First-principles data

Crystal; Space group; Method; Result
Zn5Sn; R32; DFT-PBE; "cell volume (hexagonal axes) 335.7 Å³; number of formula units Z 3"
PdAg8; I4/mmm; DFT-PBEsol; "volume of the unit cell 294.8 Å³; number of formula units Z 2"
NaSbF4; R-3m; DFT-PBE; "unit cell volume (hexagonal axes) 267.5 Å³; number of formula units Z 3"
TiNiGe; Pnma; DFT-r2SCAN; unit cell volume (Z = 4) 164.5 Å³
LiAsCr4O8; Imm2; DFT-PBEsol; "unit cell volume 289.7 Å³; number of atoms in the cell 28; volume per atom 10.35 Å³"
Ba2SeTe; Pmmn; SevenNet-0 (machine-learned potential); "unit cell volume 320.2 Å³; number of atoms in the cell 8"
ordered GeS0.25Se0.75; P-1; rev-vdW-DF2; "unit cell volume 364.4 Å³; number of atoms in the cell 16; volume per atom 22.78 Å³"
ordered Hf0.5Ti0.5Si2; F222; MACE-MPA-0 (machine-learned potential); "unit cell volume 363.7 Å³; number of atoms in the cell 24; volume per atom 15.15 Å³"